formula  space group  theory  result
tetragonal SrCaO2  P4/mmm  r²SCAN  conventional cell volume (4 atoms) 62.78 Å³
BaZnF5  C2/c  HSE06  unit cell volume 502.5 Å³; number of atoms in the cell 28
Nb2RuN  P-6m2  PET-OMat-S (machine-learned potential)  volume of the unit cell (4 atoms) 55.23 Å³; volume per atom 13.81 Å³
witherite (BaCO3)  Pnma  PET-MAD (a learned potential that was trained on r²SCAN), at its own relaxed structure and not DFT's  cell volume V 303.0 Å³; number of atoms in the cell 20
orthorhombic CsCuZrSe3  Cmcm  r²SCAN  volume of the unit cell 649.4 Å³; number of formula units Z 4; volume per atom 27.06 Å³
cubic perovskite PbTiO3  -  PBEsol  conventional cell volume (Z = 1) 60.30 Å³
Pt2Co5Al7  P2/m  BEEF-vdW  unit cell volume 176.8 Å³; number of formula units Z 1
HfVS2Se2  Pm  r²SCAN+D3(BJ)  unit cell volume 128.0 Å³; number of formula units Z 1
monoclinic RbCuHfSe3  P21/m  r²SCAN+rVV10  volume of the conventional unit cell (12 atoms) 306.6 Å³
tetragonal RuRh3Pt4  P4/mmm  HSE12  cell volume 115.5 Å³; number of atoms in the cell 8
cubic ZnAs2  Pa-3  PET-OMat-S (machine-learned potential)  cell volume V (Z = 4) 239.9 Å³
ScNiSn  Pnma  r²SCAN  cell volume V 215.9 Å³; number of atoms in the cell 12
orthorhombic KFePdF6  Pmna  r²SCANh  volume of the conventional unit cell 535.3 Å³; number of formula units Z 4
monoclinic Ga2PSb  Cm  LDA  unit cell volume 152.4 Å³; number of formula units Z 2
rhombohedral Ba3NiO4  R-3c  rigid-ion Morse (force field)  cell volume (hexagonal axes) 909.3 Å³; number of formula units Z 6
Ti3NbFe  C2/m  MACE-MPA-0 (machine-learned potential)  cell volume 312.6 Å³; number of atoms in the cell 20
trigonal RbMnRhCl6  P312  r²SCAN+U+rVV10  cell volume V (9 atoms) 251.5 Å³; volume per atom 27.94 Å³
trigonal Y2Zr4Mo9Re3  P-3m1  PBE  conventional cell volume 335.3 Å³; number of formula units Z 1
cubic ScBiO3  Pm-3m  PET-OMat-S (machine-learned potential)  cell volume (5 atoms) 67.54 Å³; volume per atom 13.51 Å³
orthorhombic AgGaSe2  Fdd2  MACE-MPA-0 (machine-learned potential)  volume of the conventional unit cell 827.1 Å³; number of atoms in the cell 32; volume per atom 25.85 Å³
orthorhombic La3Pd2Ga2  Pbcm  r²SCAN  unit-cell volume 675.4 Å³; number of atoms in the cell 28; volume per atom 24.12 Å³
alpha-Ti  P63/mmc  PBE  cell volume V (2 atoms) 34.71 Å³
SnGe2Te6  C2/c  AM05  conventional cell volume (Z = 4) 1274 Å³
tetragonal Ru4PtGa5  P4/mmm  PBEsol  conventional cell volume 135.8 Å³; number of formula units Z 1; volume per atom 13.58 Å³